[HSE12s] Ti₄Zn₂Al₃Ga₃ in No. 8: unit-cell volume (24 atoms) = 370.6 Å³
[MACE-MPA-0 (machine-learned potential)] Pt₆AlGe in No. 121: unit-cell volume = 244.8 Å³, number of formula units Z = 2
[optB88-vdW] Rh₂MgIn in No. 123: unit-cell volume = 63.76 Å³, number of formula units Z = 1
[rSCAN] SnGe in No. 51: unit-cell volume (4 atoms) = 115.9 Å³
[r2SCAN+rVV10] YAlTe₃ in No. 36: unit-cell volume = 685.2 Å³, number of formula units Z = 4
[r2SCAN+U] Cu₆FeO₈ in No. 225: unit-cell volume (Z = 4) = 743.4 Å³
[PBEsol] SrZn₂Cu₃ in No. 191: unit-cell volume = 97.56 Å³, number of atoms in the cell = 6
[r2SCAN+rVV10] C₁₃H₁₄N₂O₂ in No. 2: unit-cell volume = 568.5 Å³, number of atoms in the cell = 62
[BLYP] BaSrSn2Se6 in Imm2: unit-cell volume (20 atoms) = 653.5 Å³
[LAK] CaHfN₂ in No. 166: unit-cell volume (hexagonal axes) = 158.6 Å³, number of atoms in the cell = 12
[PBEsol] AuCuSn₂ in No. 164: unit-cell volume (Z = 1) = 81.15 Å³
[PBE+D3(BJ)] SnMoS₂Se₂ in No. 156: unit-cell volume (6 atoms) = 124.5 Å³
[PBEsol] Mg₂HgZnS₄ in No. 121: unit-cell volume = 356.5 Å³, number of formula units Z = 2
[r²SCAN] LiAgF₂ in No. 12: unit-cell volume = 90.48 Å³, number of atoms in the cell = 8
[HSE06] Ti₂CrZn in No. 123: unit-cell volume (4 atoms) = 58.99 Å³
[r2SCAN+U] SrCuRuO₅ in No. 15: unit-cell volume = 401.9 Å³, number of formula units Z = 4, volume per atom = 12.56 Å³